Simulation summary

| crystal | symmetry | functional | remark | result |
|---|---|---|---|---|
| Li₃Mg₂BiTe₂ | I4̄m2 | r2SCAN | - | total magnetic moment per formula unit 0.00 μB |
| Ti₁₀Mn₈FeRu | I4/mmm | EV93 | another spin order may be lower | net magnetic moment 5.25 μB per formula unit |
| ZnGeMoO₆ | P4₂nm | HSE06 | - | total spin moment 0.00 μB per formula unit |
| Ta₃GaC | Cmcm | r2SCAN | - | magnetic moment per formula unit 0.00 μB |
| Co₂GeSi | P2₁ | r2SCAN | - | total spin moment 0.00 μB/formula unit |
| CrCo₂Ge Heusler alloy | - | PBEsol+SOC | - | magnetic moment per formula unit 4.00 μB |
| Cs₃NpF₇ | Cm | r2SCAN | - | total spin moment 0.00 μB per formula unit |
| RuNbO₄ | I4̄m2 | RPBE | doubtful | magnetic moment 0.48 μB per formula unit |
| Cr₃IrO₆F₂ | Cmmm | r2SCAN | - | total magnetic moment 7.00 μB/formula unit |
| Ti₂V₂SSe₇ | P3m1 | SOGGA | another spin order may be lower | total spin moment 1.66 μB per formula unit |
| CsCrP2Se7 | C2 | PBE0 | other calculations of this phase find no net moment | total magnetic moment 3.00 μB per formula unit |
| UCuSb₂ | P4/nmm | LDA | another spin order may be lower | total magnetic moment 2.23 μB per formula unit |